1. Pt5Ce (P6/mmm, #191): r²SCAN L* 85, CIELAB a* -2, CIELAB b* 4, chroma C* 4
2. Pa2GeAs3 (P-4m2): r²SCAN real part of the dielectric function at 633 nm 9.9, absorptive part ε_2 of the complex permittivity for 633 nm light 26
3. Sr2Pt4CuAl3 (P-4m2): r²SCAN ρ × λ (worst axis) 29.9 ×10⁻¹⁶ Ω m²
4. YW3B4 (Pmm2): r²SCAN 400–700 nm absorption cross section per volume of a sphere in water in the small-particle limit 11 μm²/μm³, 700–1350 nm absorption cross section per volume of a sphere in water in the small-particle limit 4.2 μm²/μm³
5. In(SeO3)(OH) (P-1), interstitial O: r2SCAN with HSE06 band edges (remark: further charges may be stable) (0/2-) level relative to the valence band maximum 3.48 eV, (0/2-) level's depth below the conduction band minimum 1.69 eV
6. MgZnTe2 (I-42d), electrons: r2SCAN + spin-orbit coupling thermopower at 300 K for a doping level of 1e+18 cm⁻³ -264 μV/K, thermopower at 300 K for a doping level of 1e+19 cm⁻³ -100 μV/K, thermopower at 300 K for a doping level of 1e+20 cm⁻³ -49 μV/K
7. AlAgSiS4 (C2, #5): rSCAN directionally averaged hole effective mass (harmonic mean) 1.149 m₀
8. Cu2Hg0.75Co0.25GeS4 (I-42m, #121), chemically disordered alloy: r²SCAN cell volume per atom 19.4 Å^3/atom
9. AlPS4 (P-42c), Si on Al's site: HSE (+/0) level relative to the valence band maximum 2.40 eV, (+/0) level's depth below the conduction band minimum 1.32 eV, (0/-) level relative to the valence band maximum 3.19 eV, (0/-) level's depth below the conduction band minimum 0.54 eV
10. ZnSiP (Cm, #8), at T = 600 K: r2SCAN+rVV10 phonon thermal conductivity along the a axis 6.0 W m⁻¹ K⁻¹, phonon thermal conductivity along b 7.8 W m⁻¹ K⁻¹, c-axis lattice thermal conductivity 1.4 W m⁻¹ K⁻¹
11. YSb5O14 (Pnma, #62), (011) face: r²SCAN E_vac − E_VBM 6.66 eV
12. In5NbHf6 (Cmmm, #65): r²SCAN D(E_F) with spin-orbit interaction 0.56 per eV per atom
13. CeNF (R-3m, #166): r²SCAN E_hull 17 meV atom⁻¹, cohesive energy per atom 6.04 eV/atom, density 6.64 g/cc
14. Co4RhIr (F-43m), 193Ir Mössbauer spectrum: r²SCAN iridium isomer shift referenced to metallic iridium -0.37 mm/s, QS(Ir) 0.00 mm/s
15. glassy (ZrO2)0.414(La2O3)0.149(SiO2)0.299(TiO2)0.138: r2SCAN+rVV10 (remark: a learned potential made the glass; this method failed its lab check; its conductivities tend to be low) Allen–Feldman thermal conductivity κ_AF at T = 600 K 0.903 W m⁻¹ K⁻¹
16. Ni3PtCo2 (R-3m, #166): MACE-MPA-0 (machine-learned potential) Hill-averaged shear modulus G_H 93.19 GPa, Hill Young's modulus E_H 244.0 GPa, elastic tensor component C11 359.2 GPa, elastic tensor component C12 162.4 GPa, elastic tensor component C13 124.0 GPa, elastic tensor component C33 378.3 GPa
17. Ga8CoSm2 (P4/mmm, #123): r²SCAN cell volume per atom 18.3 Å^3/atom
18. Y2Ir2In (C2/c): r²SCAN ρ × λ (worst axis) 26.1 ×10⁻¹⁶ Ω m²
19. PdCo7 (Fm-3m, #225): r²SCAN maximum local magnetic moment 2.04 μ_B, saturation magnetisation μ_0M_s 1.74 T, spin polarization ratio at the Fermi energy (absolute value) 66 %, E(lowest non-FM order) − E(FM) 119 meV per magnetic atom
20. SnYF7 (P21, #4): r2SCAN shifted to the HSE06 gap refractive index extrapolated to infinite wavelength 1.45, ion-clamped dielectric constant 2.09, refractive index at a wavelength of 589 nm 1.45, long-wavelength birefringence 0.014, Δn at 589 nm 0.015, ν_d 90
21. h-BN (P63/mmc, #194), complex formed by a Be-for-B substitution and a Mg-for-B substitution: HSE (remark: Be_B–Mg_B(+2) can rearrange into a lower defect; the host may rearrange around Be_B–Mg_B(+1)) (2+/+) level relative to the valence band maximum 0.23 eV, (2+/+) level's depth below the conduction band minimum 5.32 eV
22. Mo2LiO4 (Imma, #74), (11-1) face: r2SCAN+U+rVV10 γ_surf 1.42 J m⁻²
23. C6H18Mn2O16 (P-1): r2SCAN+U+rVV10 ΔE_f -1.14 eV/atom
24. V2TaO6 (P41, #76): r2SCAN+U shear modulus 113 GPa, elastic modulus 290 GPa
25. CuPd(110) on Sr-ended SrHfO3(101) (orthorhombic perovskite structure): r2SCAN+rVV10 with HSE06 band edges n-type Schottky barrier height 3.22 eV
26. ZnFe3 (Fm-3m, #225): v2-sregTM net spin moment 1.80 μB/atom
27. In4Ge (C2/m, #12): r²SCAN number of electrons in occupied 5s states per In atom 1.3, In 5s-band center vs. E_F (occupied states) -4.70 eV, number of electrons in occupied 5p states per In atom 1.7, In 5p-band center vs. E_F (occupied states) -3.66 eV, number of electrons in occupied 4s states per Ge atom 1.7, Ge 4s-band center vs. E_F (occupied states) -7.46 eV
28. Ba3B2O6 (R-3c, #167): r²SCAN principal EFG component V_zz at the Ba site 15.7 ×10²¹ V/m², Ba-site field-gradient asymmetry parameter 0.10, Ba quadrupolar coupling constant C_Q (absolute value) 89.6 MHz, highest Ba NQR frequency 44.9 MHz, principal EFG component V_zz at the B site 2.65 ×10²¹ V/m², B-site field-gradient asymmetry parameter 0.00
29. SrMg2Au4Zn (R-3m): r²SCAN shear modulus 22.4 GPa, elastic modulus 60.5 GPa, Poisson's ratio σ 0.35, density 9.98 g/cc, inverse volume compressibility 65.7 GPa, universal anisotropy index A^U 1.4
30. Ti5Zr (C2/c, #15): r²SCAN principal EFG component V_zz at the Zr site -4.28 ×10²¹ V/m², Zr-site field-gradient asymmetry parameter 0.19, Zr quadrupolar coupling constant C_Q (absolute value) 18.2 MHz, highest Zr NQR frequency 5.42 MHz
31. ZnMgSi2As4 (I-4, #82): HSE ion-clamped dielectric constant 9.42, refractive index 3.07, birefringence Δn 0.036, below-gap reflectance 0.259, α_el 31.6 Å³ per formula unit
32. defect chalcopyrite Al2HgTe4: r2SCAN + spin-orbit coupling spin-orbit split-off energy 0.80 eV, SOC-induced valence-band spin splitting 0.00 meV, magnitude of the conduction-band spin splitting 0.00 meV, SOC-induced spin-splitting parameter α (conduction band) 0.12 eV Å